DFT results

MnIr [Pmma] by PBEsol+DMFT -> largest lasting moment of a d shell in the paramagnet 0.651 μB, largest instantaneous moment of a d shell 2.207 μB, mass enhancement of the quasiparticles 1.594
SrNiSi2 [Cmcm] by PBEsol+DMFT -> largest lasting moment of a d shell in the paramagnet 0.042 μB, largest instantaneous moment of a d shell 0.967 μB, mass enhancement of the quasiparticles 1.085